Task: estimate the HSE result for RbK4AgO2Te (space group P4/mmm).
Answer: unit cell volume (9 atoms) 280.7 Å³ and volume per atom 31.19 Å³

Task: estimate the GGA-PBE result for GeC₂O₆ (space group C2, #5).
Answer: unit-cell volume (Z = 2) 166.9 Å³ and volume per atom 9.272 Å³

Task: estimate the r²SCAN+rVV10 result for PNH₃F₅ (space group P2₁/c, #14).
Answer: conventional cell volume 350.8 Å³, number of formula units Z 4 and volume per atom 8.770 Å³

Task: estimate the CHGNet 0.3.0 (machine-learned potential) result for Ca3Nb2O8 (space group C2/m).
Answer: unit-cell volume (26 atoms) 397.0 Å³ and volume per atom 15.27 Å³

Task: estimate the r²SCAN result for Na₃Al(PO₄)₂ (space group C2/m, #12).
Answer: volume of the conventional unit cell (28 atoms) 301.6 Å³

Task: estimate the GGA-PBEsol result for SrZrO₂Te (space group P4mm, #99).
Answer: unit-cell volume (Z = 1) 104.6 Å³ and volume per atom 20.91 Å³

Task: estimate the PET-MAD-S 1.6 (machine-learned potential) result for FrK₃F₄ (space group Cmmm, #65).
Answer: conventional cell volume (Z = 2) 355.4 Å³ and volume per atom 22.21 Å³

Task: estimate the r²SCAN+rVV10 result for Au₂SiS₄ (space group C2/m, #12).
Answer: unit-cell volume 652.4 Å³ and number of atoms in the cell 28

Task: estimate the r²SCAN+rVV10 result for Rb₃TlO₃ (space group P2₁/c, #14).
Answer: unit-cell volume (28 atoms) 624.7 Å³

Task: estimate the PET-OMat-S (machine-learned potential) result for orthorhombic stannous sulfide (space group Pnma, #62).
Answer: unit cell volume 205.2 Å³ and number of atoms in the cell 8

Q: What does r²SCAN give for Y₄Ga₃Si (space group Pmm2, #25)?
A: The volume of the conventional unit cell (Z = 1) is 186.6 Å³ and the volume per atom is 23.33 Å³.

Q: What does DFT-LDA give for Ge2ZrTiO6 (space group P4/mmm)?
A: The volume of the conventional unit cell is 122.6 Å³, the number of atoms in the cell is 10 and the volume per atom is 12.26 Å³.

Q: What does GGA-PBE give for La₃Cr₂Ga₇ (space group Cmmm, #65)?
A: The cell volume V (Z = 2) is 530.4 Å³.

Task: estimate the PET-MAD-S 1.6 (machine-learned potential) result for PbSn₄Te₅ (space group C2/m, #12).
Answer: volume of the conventional unit cell 662.0 Å³, number of formula units Z 2 and volume per atom 33.10 Å³

Task: estimate the DFT-LDA result for Te₂Se (space group C2, #5).
Answer: volume of the conventional unit cell (Z = 2) 172.6 Å³ and volume per atom 28.76 Å³

Q: What does optB86b-vdW give for AgLiCdSiSe₄ (space group I-4, #82)?
A: The unit cell volume (16 atoms) is 396.1 Å³.

Task: estimate the r²SCAN+rVV10 result for RhPdAuIn₂ (space group Cmmm, #65).
Answer: conventional cell volume (Z = 4) 337.6 Å³

Q: What does PBE+U give for Bi4NiGa7O18 (space group P2)?
A: The conventional cell volume (Z = 1) is 405.0 Å³ and the volume per atom is 13.50 Å³.

Q: What does TM give for Ag₄PbBi (space group F-43m, #216)?
A: The conventional cell volume is 502.4 Å³ and the number of atoms in the cell is 24.

Q: What does MS1 give for MgZrCo₂ (space group Fm-3m, #225)?
A: The conventional cell volume (16 atoms) is 230.5 Å³ and the volume per atom is 14.41 Å³.

Q: What does r²SCAN give for PtGaGe (space group F-43m)?
A: The unit cell volume (12 atoms) is 212.5 Å³.

Task: estimate the MACE-MPA-0 (machine-learned potential) result for GeSiO₄ (space group P6₃, #173).
Answer: unit cell volume 206.1 Å³, number of formula units Z 2 and volume per atom 17.18 Å³

Q: What does r²SCAN+SOC give for HfAgPtZn (space group I-4m2)?
A: The unit cell volume is 133.3 Å³ and the number of atoms in the cell is 8.

Task: estimate the r²SCAN result for LiSr2CoN2 (space group P42/mnm).
Answer: unit cell volume (Z = 2) 212.2 Å³